Computed values

Calculations on V₂Ir₉Cu (space group P4/mmm) with DFT-r2SCAN yield an energy above the hull (EAH) of 46 meV atom⁻¹, a crystal binding energy relative to isolated atoms of 6.77 eV/atom, an electronic density of states at the Fermi level N(EF) of 0.67 per eV per atom, a bare linear specific-heat coefficient γb of 18.8 mJ/(mol K²), a ρ_calc of 19.01 g/cc and a ΔEf with SOC of -0.323 eV/atom.
With r²SCAN+U, we obtain for BaCuOsO₅ (space group C2/c) an energy above the hull (EAH) of 51 meV atom⁻¹, an electronic density of states at the Fermi level N(EF) of 0.22 per eV per atom, a bare linear specific-heat coefficient γb of 4.08 mJ/(mol K²), a ρ_calc of 7.13 g/cc and a ΔEf with SOC of -1.664 eV/atom.
Calculations on BaSrIn4 (space group Imm2) with DFT-r2SCAN yield an energy above the hull (EAH) of 17 meV atom⁻¹, a crystal binding energy relative to isolated atoms of 2.86 eV/atom, an electronic density of states at the Fermi level N(EF) of 0.20 per eV per atom, a bare linear specific-heat coefficient γb of 2.82 mJ/(mol K²) and a ρ_calc of 6.04 g/cc.
Calculations on CaBi₃ (space group P1̄) with r²SCAN+rVV10 yield an energy above the hull (EAH) of 66 meV atom⁻¹, a crystal binding energy relative to isolated atoms of 2.88 eV/atom, an electronic density of states at the Fermi level N(EF) of 0.29 per eV per atom, a bare linear specific-heat coefficient γb of 2.76 mJ/(mol K²), a ρ_calc of 8.56 g/cc and a ΔEf with SOC of -0.408 eV/atom.
With DFT-r2SCAN, we obtain for SmNi₄Sn₂ (space group I4/mcm) (remark: 4f levels left out) an energy above the hull (EAH) of 0.0 meV atom⁻¹, an electronic density of states at the Fermi level N(EF) of 0.58 per eV per atom, a bare linear specific-heat coefficient γb of 9.66 mJ/(mol K²), a ρ_calc of 9.10 g/cc and a ΔEf with SOC of -0.393 eV/atom.
With DFT-r2SCAN, we obtain for Ca₂Cu₄SnAs₃ (space group P4̄m2) an energy above the hull (EAH) of 57 meV atom⁻¹, a crystal binding energy relative to isolated atoms of 3.69 eV/atom, an electronic density of states at the Fermi level N(EF) of 0.29 per eV per atom, a bare linear specific-heat coefficient γb of 6.8 mJ/(mol K²), a ρ_calc of 6.13 g/cc and a ΔEf with SOC of -0.531 eV/atom.
With DFT-r2SCAN, we obtain for VMn5Ru6 (space group Cmmm) an energy above the hull (EAH) of 0.0 meV atom⁻¹, a crystal binding energy relative to isolated atoms of 5.06 eV/atom, an electronic density of states at the Fermi level N(EF) of 0.54 per eV per atom, a bare linear specific-heat coefficient γb of 15.1 mJ/(mol K²) and a ρ_calc of 9.60 g/cc.
Calculations on EuAuAl (space group Pnma) with DFT-r2SCAN yield an energy above the hull (EAH) of 0.0 meV atom⁻¹, a crystal binding energy relative to isolated atoms of 3.80 eV/atom, an electronic density of states at the Fermi level N(EF) of 0.57 per eV per atom, a bare linear specific-heat coefficient γb of 4.02 mJ/(mol K²), a ρ_calc of 9.31 g/cc and a ΔEf with SOC of -0.770 eV/atom.
Calculations on BaAuSn₄ (space group Cmcm) with DFT-r2SCAN yield an energy above the hull (EAH) of 128 meV atom⁻¹, a crystal binding energy relative to isolated atoms of 3.42 eV/atom, an electronic density of states at the Fermi level N(EF) of 0.47 per eV per atom, a bare linear specific-heat coefficient γb of 6.66 mJ/(mol K²), a ρ_calc of 7.75 g/cc and a ΔEf with SOC of -0.344 eV/atom.
Calculations on Mg₈Rh₂Ga (space group C2/m) with DFT-r2SCAN yield an energy above the hull (EAH) of 49 meV atom⁻¹, a crystal binding energy relative to isolated atoms of 2.78 eV/atom, an electronic density of states at the Fermi level N(EF) of 0.29 per eV per atom, a bare linear specific-heat coefficient γb of 7.6 mJ/(mol K²) and a ρ_calc of 3.87 g/cc.
Calculations on Ti₄Al₅ (space group I4/mmm) with DFT-r2SCAN yield an energy above the hull (EAH) of 64 meV atom⁻¹, a crystal binding energy relative to isolated atoms of 4.47 eV/atom, an electronic density of states at the Fermi level N(EF) of 0.73 per eV per atom, a bare linear specific-heat coefficient γb of 15.48 mJ/(mol K²) and a ρ_calc of 3.75 g/cc.
Calculations on Pt₂ZnGa (space group P4/mmm) with DFT-r2SCAN yield an energy above the hull (EAH) of 58 meV atom⁻¹, a crystal binding energy relative to isolated atoms of 4.53 eV/atom, an electronic density of states at the Fermi level N(EF) of 0.21 per eV per atom, a bare linear specific-heat coefficient γb of 1.96 mJ/(mol K²), a ρ_calc of 15.13 g/cc and a ΔEf with SOC of -0.579 eV/atom.